DFT results

When AuI5K2 (C2/m) is calculated with HSE06 (remark: doubtful), the hole mass (harmonic mean over directions) is 0.248 m_e.
When La2SnTe5 (Pbam) is calculated with r²SCAN+rVV10, the electrons per atom (filled shells, La 5d) is 1.9, the electrons per atom (filled shells, La 4f) is 0.2, the band centre from the Fermi level (filled shells, La 4f) is -1.79 eV, the electrons per atom (filled shells, Sn 5s) is 1.6, the band centre from the Fermi level (filled shells, Sn 5s) is -7.20 eV and the electrons per atom (filled shells, Sn 5p) is 2.2.